Calculated properties

crystal, space group, functional, remark, net magnetic moment [μB/formula unit]
ZnInPTe, Pmn21, r2SCANh, -, 0.00
Heusler Co2MnSi, Fm-3m, r2SCAN+rVV10, -, 5.0
tetragonal Cu2OsTi2, I4/mmm, DFT (PBE), -, 0.00
orthorhombic NiPV, Pnma, DFT (r2SCAN), -, 0.00
RbCoF3, Cmcm, r2SCAN+U, -, 1.0
tetragonal BiCu2MnSe4, I-42m, AM05, another spin order may be lower, 3.99
rhombohedral CoHf2V3, R-3m, r2SCAN+rVV10, -, 0.00
orthorhombic Cl4FeNi, Cmmm, HSEsol, another spin order may be lower, 2.00
tetragonal Ag2CoFe, I4/mmm, DFT (r2SCAN), the magnetic order is undecided, 5.03
Cr2Pd9Sn, P4/mmm, DFT (r2SCAN), -, 0.00
tetragonal Cd5Se4Te, I-4m2, DFT (r2SCAN), -, 0.00
monoclinic lithium bichromate, C2/c, r2SCAN+rVV10, -, 0.00
tetragonal AcAl2Si2, P4/nmm, DFT (r2SCAN), -, 0.00
monoclinic CrOSe, C2/m, DFT (r2SCAN), -, 0.00
orthorhombic Co3Fe4Ni, Cmmm, DFT (LDA), another spin order may be lower, 15.97
tetragonal MnO4Pb2, P-42_1c, HSEsol, in its own antiferromagnetic order, 0.00